| Formula | Symmetry | Case | Functional | Result |
|---|---|---|---|---|
| CaCdAsH | R-3m | - | r2SCAN shifted to the HSE06 gap | static refractive index n(0) 2.87; clamped-ion dielectric permittivity ε(∞) 8.26; RI at 589 nm 3.37; long-wavelength birefringence 0.286; birefringence Δn at 589 nm 0.550; absorption threshold for vertical transitions at α = 1 μm⁻¹ 1.93 eV |
| ordered NaBr0.5Cl0.5 | Cmmm, orthorhombic | - | DFT-r2SCAN | V/N 33.4 A^3/atom |
| Mo2O3 | R-3c, rhombohedral | calculated at 300 K | r2SCAN+U | frequency at 50% cumulative lattice thermal conductivity for 100 nm grains 104 1/cm; frequency at 90% cumulative lattice thermal conductivity for 100 nm grains 216 1/cm |
| Pd3Cu2Au4 | C2/m, monoclinic | - | DFT-r2SCAN | ε2^inter(0.5 eV) 30; ε2^inter(0.75 eV) 16; ε2^inter(1 eV) 20; ε2^inter(1.25 eV) 22; ε2^inter(1.5 eV) 21; ε2^inter(2 eV) 15 |